Calculated properties

HSE12s run on Ag₅ZnP (P4/mmm, #123) finished: unit cell volume (7 atoms) = 126.3 Å³
r2SCAN meta-GGA run on HfAlB₄ (Immm, #71) finished: conventional cell volume (12 atoms) = 112.4 Å³
PET-OMAD-S (machine-learned potential) run on RuPt₂Te₆ (C2/m, #12) finished: unit cell volume = 433.8 Å³, number of formula units Z = 2, volume per atom = 24.10 Å³
r2SCAN meta-GGA run on Sc4TiIn3 (I4/mmm) finished: unit cell volume = 353.1 Å³, number of formula units Z = 2
r2SCAN+rVV10 run on Hg₃CdSe₄ (I4̄2m, #121) finished: unit cell volume = 461.6 Å³, number of formula units Z = 2
SevenNet-0 (machine-learned potential) run on Hf2Nb3AlN6 (Amm2) finished: unit cell volume = 264.1 Å³, number of formula units Z = 2, volume per atom = 11.00 Å³
MACE-MPA-0 (machine-learned potential) run on Ge₄Si₃C (Pm, #6) finished: unit cell volume = 151.0 Å³, number of formula units Z = 1
HSE06 hybrid DFT run on Lu₂Ir₅B₄ (Fmmm, #69) finished: volume of the unit cell (44 atoms) = 590.5 Å³, volume per atom = 13.42 Å³
r2SCAN meta-GGA run on Ca4Mg3In (Im-3m) finished: unit cell volume = 481.6 Å³, number of formula units Z = 2
r2SCAN meta-GGA run on BaCuScS₃ (Cmcm, #63) finished: cell volume V (Z = 4) = 513.4 Å³
DFT-LDA run on Ag3Cu2In (P-6m2) finished: unit cell volume = 92.28 Å³, number of atoms in the cell = 6
revPBE run on Heusler Co2TiSn (Fm-3m) finished: volume of the conventional unit cell (16 atoms) = 230.1 Å³
r2SCAN meta-GGA run on ZrNi₂P₂ (I4/mmm, #139) finished: cell volume = 129.0 Å³, number of formula units Z = 2
r2SCAN meta-GGA run on MoNiP8 (P-31c) finished: conventional cell volume (Z = 2) = 295.0 Å³
r2SCAN-L run on anatase hafnia (I4₁/amd, #141) finished: unit-cell volume (12 atoms) = 166.7 Å³
r2SCAN+D3(BJ) run on C₂₈H₂₄N₂O₄S₄ (P1̄, #2) finished: conventional cell volume (62 atoms) = 623.7 Å³
r2SCAN+rVV10 run on BeB7 (C2/m) finished: volume of the unit cell (Z = 4) = 234.2 Å³, volume per atom = 7.320 Å³
DFT-LDA run on Li₂VNbO₆ (R3, #146) finished: unit cell volume (hexagonal axes) = 291.1 Å³, number of atoms in the cell = 30, volume per atom = 9.704 Å³
r2SCAN+rVV10 run on CsCaBi (P4/nmm, #129) finished: unit cell volume = 266.5 Å³, number of atoms in the cell = 6
r2SCAN+rVV10 run on FeHfI₃Cl₃ (Pmn2₁, #31) finished: volume of the unit cell (Z = 2) = 509.0 Å³, volume per atom = 31.81 Å³
r2SCAN meta-GGA run on ErTcSi (Pnma, #62) finished: cell volume V (12 atoms) = 212.2 Å³
PET-MAD-S 1.6 (machine-learned potential) run on perovskite KZnF3 (Pm-3m) finished: volume of the unit cell = 66.08 Å³, number of atoms in the cell = 5
MS2 run on iridium finished: unit cell volume = 55.72 Å³, number of atoms in the cell = 4
DFT (PBEsol) run on MnCo3 (Pmmm) (remark: doubtful) finished: cell volume V (Z = 1) = 40.88 Å³
r2SCAN meta-GGA run on MgRuRhSn (F-43m) finished: cell volume V (16 atoms) = 247.2 Å³, volume per atom = 15.45 Å³
r2SCAN meta-GGA run on SrIn₂Al₂ (I4/mmm, #139) finished: unit-cell volume (Z = 2) = 254.7 Å³
PET-OMat-S (machine-learned potential) run on LiRhO2 (Fd-3m) finished: volume of the unit cell (64 atoms) = 627.8 Å³
DFT (PBEsol) run on WMoO6 (P4cc) finished: volume of the unit cell = 215.6 Å³, number of formula units Z = 2
r2SCAN meta-GGA run on ErMnSi (Pnma) finished: volume of the conventional unit cell (12 atoms) = 221.9 Å³
DFT (PBEsol) run on Zr₂CoNi (Amm2, #38) finished: volume of the conventional unit cell = 127.0 Å³, number of formula units Z = 2
PET-OMat-S (machine-learned potential) run on MoAgZn₂ (P4/mmm, #123) finished: conventional cell volume = 61.73 Å³, number of formula units Z = 1
PET-OMAD-S (machine-learned potential) run on TiRuRhAl (P4mm, #99) finished: unit cell volume = 54.78 Å³, number of atoms in the cell = 4